Simulation summary

With r2SCAN, we obtain for N1 Nb1 V1 (P4/nmm) a C44 of 124.5 GPa, an isotropic Poisson ratio (VRH) of 0.266, a longitudinal acoustic velocity (polycrystalline average) of 8.030 km/s, a transverse sound velocity v_t of the polycrystalline aggregate of 4.537 km/s and a Debye temperature derived from elastic moduli of 662.9 K.